{"formula": "monoclinic ZnFeSnF6", "sg": "C2, monoclinic", "xc": "r2SCAN+U", "net moment [μB/formula unit]": 4.00}
{"formula": "Ti3Zn2N", "sg": "P4132", "xc": "r²SCAN", "net moment [μB/formula unit]": 2.26}
{"formula": "trigonal AgV3S6", "sg": "P31m, trigonal", "xc": "r²SCAN", "remark": "the magnetic order is undecided", "net moment [μB/formula unit]": 4.0}
{"formula": "ReVS4", "sg": "P-3m1", "xc": "r2SCAN+rVV10", "remark": "another spin order may be lower", "net moment [μB/formula unit]": 1.27}